Computed values

compound, symmetry, theory, result
AgRbTe, No. 51, r2SCAN + spin-orbit coupling, valence spin splitting 0.00 meV; valence spin splitting coefficient α 0.00 eV Å; conduction spin splitting 0.00 meV; conduction spin splitting coefficient α 0.00 eV Å
PZT 60/40 (Pb5Zr3Ti2O15), No. 35, r2SCAN + spin-orbit coupling, valence spin splitting 12 meV; valence spin splitting coefficient α 0.37 eV Å; conduction spin splitting 23 meV